Simulation summary

Calculations on Li1 O4 P1 Sr1 in P6_1, hexagonal with r²SCAN (remark: signs depend on the cell's orientation) yield a r33^ion of 0.56 pm/V, a r51^ion of 0.39 pm/V, a r13^ion of -0.01 pm/V and a r41^ion of -0.15 pm/V. With r²SCAN, we obtain for Al1 Au1 Hf1 in F-43m, cubic (remark: signs depend on the cell's orientation) a r41^ion of -0.29 pm/V. With r²SCAN, we obtain for Ba2In2O5 in Ima2 (remark: signs depend on the cell's orientation) a r33^ion of -2.75 pm/V, a r13^ion of 1.90 pm/V, a r51^ion of 0.88 pm/V, a r23^ion of 0.61 pm/V and a r42^ion of 0.36 pm/V. Calculations on ordered Ta1.8Nb0.2O5 in I-4, tetragonal with r²SCAN (remark: signs depend on the cell's orientation) yield a r41^ion of 0.30 pm/V, a r63^ion of 0.14 pm/V, a r13^ion of -0.14 pm/V and a r51^ion of 0.03 pm/V. With r²SCAN, we obtain for Ba5 Ga6 O14 in Cmc2_1, orthorhombic (remark: signs depend on the cell's orientation) a r42^ion of 0.40 pm/V, a r33^ion of -0.36 pm/V, a r13^ion of -0.34 pm/V, a r51^ion of -0.33 pm/V and a r23^ion of -0.13 pm/V. With r²SCAN, we obtain for MgHgS2 in R3m (remark: signs depend on the cell's orientation) a r22^ion of -4.95 pm/V, a r51^ion of -3.14 pm/V, a r33^ion of 0.33 pm/V and a r13^ion of -2.69 pm/V. Calculations on Ba7Cl2F12 in P-6 with r²SCAN (remark: signs depend on the cell's orientation) yield a r11^ion of 0.30 pm/V and a r22^ion of 0.18 pm/V. Calculations on C1 Cd1 F1 O3 Rb1 in P-6c2, hexagonal with r²SCAN (remark: signs depend on the cell's orientation) yield a r22^ion of -0.96 pm/V. With r²SCAN, we obtain for S1 Zn1 in P6_3mc, hexagonal (remark: signs depend on the cell's orientation) a r33^ion of -0.52 pm/V, a r13^ion of 0.27 pm/V and a r51^ion of 0.27 pm/V. With r²SCAN, we obtain for Ca2 Nb2 O7 in Cmc2_1, orthorhombic (remark: signs depend on the cell's orientation) a r33^ion of -15.1 pm/V, a r51^ion of -7.39 pm/V, a r13^ion of -7.03 pm/V, a r23^ion of -5.10 pm/V and a r42^ion of -1.54 pm/V. With r²SCAN, we obtain for CaAsP in C2 (remark: signs depend on the cell's orientation) a r63^ion of 0.41 pm/V, a r22^ion of 1.39 pm/V, a r12^ion of 0.71 pm/V, a r61^ion of 0.51 pm/V, a r32^ion of 0.13 pm/V and a r41^ion of -0.11 pm/V.